Simulation summary

Crystal; Symmetry; Case; Functional; Remark; Result
ZnTe; -; Cl migration by the vacancy mechanism, zinc-blende, on Te's site, paired with a vacancy of Te, charge +3; r2SCAN meta-GGA; "The guest and the vacancy have formal charges of one sign, so they may repel, and be kept together only by the definition; The lowest form's or the saddle's largest moves, in the smaller cell and then in HSE06, add up to over 0.8 Å, so HSE06's value is less sure; this method missed its lab check"; 3D migration barrier 1.42 eV
A15 V3Ge; -; +5.4% [110]/[001] shear strain; LDA+SOC; -; density of states within about 0.2 eV of the Fermi energy 1.453 states/eV per atom
VFeAsO6; P4_2nm, no. 102; -; r2SCAN+U; -; "11 component of the elastic stiffness tensor in Voigt notation 321 GPa; 12 component of the elastic stiffness tensor in Voigt notation 191 GPa; 13 component of the elastic stiffness tensor in Voigt notation 173 GPa; 33 component of the elastic stiffness tensor in Voigt notation 453 GPa; 44 component of the elastic stiffness tensor in Voigt notation 132 GPa; 66 component of the elastic stiffness tensor in Voigt notation 230 GPa"
NbMg4S4O; Cm, no. 8; -; r2SCAN meta-GGA; -; "density ρ 3.497 g/cc; nearest-neighbor distance averaged over all atoms 2.340 Å; lattice constant a 11.27 Å; cell length b 4.951 Å; unit-cell edge length c 7.971 Å; angle between the a and c axes of the conventional cell 134.4 degrees"